Computed values

We ran r²SCAN on YLiS₂ (I4₁/amd) and found that its density is 3.22 g/cm^3, its signed distance to the hull of all other phases (positive above) is 6 meV per atom and its cohesive energy Ec is 5.02 eV/atom. When LiSbO₃ (Pnma) is calculated with r²SCAN, the density is 5.74 g/cm^3, the signed distance to the hull of all other phases (positive above) is 40 meV per atom and the cohesive energy Ec is 4.34 eV/atom. We ran GGA-PBEsol on InAuTi₆ (Pm-3) and found that its atomic volume is 17 A^3/atom. When Cu2Te (Fm-3m) is calculated with r²SCAN+rVV10, the magnetic moment per atom is 0.0 μB per atom. When ReVBr₆ (Pnnm) is calculated with r²SCAN+U+rVV10, the current spin polarization P (maximized over direction) is 0.0 %, the max. AM spin splitting is 0.00 eV, the average AM spin splitting is 0.000 eV and the energy of the lowest non-altermagnetic order relative to the lowest altermagnetic order is -0.6 meV per magnetic atom. We ran r²SCAN+rVV10 on RuFe₂V₃Sb₃ (Imm2) and found that its E_f is -0.2 eV/atom. We ran r²SCAN on ZrBa₂PoO₆ (R-3) and found that its density is 7.01 g/cm^3, its signed distance to the hull of all other phases (positive above) is 10 meV per atom and its cohesive energy Ec is 5.66 eV/atom. When InBAs2 (R3m) is calculated with LAK, the calculated band gap is 0.0 eV. When a free-standing 2D crystal of HfSeTe (P3m1) (1 layer) is calculated with PBE+D3(BJ), the cleavage energy Ecl is 0.5 J/m2. When AlInSc₂N₄ (Cmmm) is calculated with r²SCAN, the lattice constant a is 6.297 Å, the lattice constant b is 8.931 Å, the cell length c is 3.129 Å, the density is 5.430 g/cm^3 and the mean NN distance is 2.174 Å. We ran r²SCAN+rVV10 on NbLiNa₂S₄ (I-4) and found that its density is 2.27 g/cm^3, its signed distance to the hull of all other phases (positive above) is 51 meV per atom and its cohesive energy Ec is 4.15 eV/atom. When Na2Te (Fm-3m) is measured, the density is 2.9 g/cm³ and the cohesive energy is 2.52 eV per atom (heats of formation). When antifluorite Na₂Te is calculated with r²SCAN+rVV10, the density is 3.04 g/cm^3, the signed distance to the hull of all other phases (positive above) is -202 meV per atom and the cohesive energy Ec is 2.69 eV/atom. When ZrI₃ (C2/c) is calculated with HSE, the calculated minimum direct band gap is 1.21 eV. We ran the RPA on the volume (on PBEsol's orbitals) on Li₂NaP (Fm-3m) and found that its RPA atomic volume is 14.98 A^3/atom. We ran r²SCAN+rVV10 on SbSeI (P3m1) and found that its static relative permittivity is 42. We ran anisotropic Eliashberg theory in r²SCAN on Zr₄N₃S (P6₃/mmc) and found that its Tc within anisotropic Migdal-Eliashberg theory at the r2SCAN level is 4.3 K.